According to r²SCAN, a-SiO₂/largely crystalline HfO₂ with a layer of (Ba,P)Ox, Ba:P = 50:50 (remark: a learned potential made the glass) has a change in threshold voltage of -0.840 V, an increase in stack thickness of 3.448 Å and a (E − E_crystalline oxide) per cation of -1.714 eV.

According to r²SCAN, a-SiO₂/largely crystalline HfO₂ with a layer of (Dy,Sm)Ox, Dy:Sm = 50:50 (remark: a learned potential made the glass) has a change in threshold voltage of -0.524 V, an increase in stack thickness of 2.693 Å and a (E − E_crystalline oxide) per cation of -0.131 eV.

According to r²SCAN, amorphous SiO2/largely crystalline HfO2 with an oxide layer of 75% Y and 25% Rb (remark: a learned potential made the glass) has a change in threshold voltage of -1.014 V, an increase in stack thickness of 2.660 Å and a (E − E_crystalline oxide) per cation of -0.512 eV.